Within MACE-MPA-0 (machine-learned potential), rock-salt tantalum(IV) carbide ((001) biaxial strain, ε = -1.6%) (remark: without LO-TO splitting) is found to have a top zone-centre optical mode of 510 cm-1.
Within PET-OMAD-S (machine-learned potential), rhombohedral TiCuAl₂ intermetallic (space group R3m) (remark: without LO-TO splitting) is found to have a top zone-centre optical mode of 324 cm-1.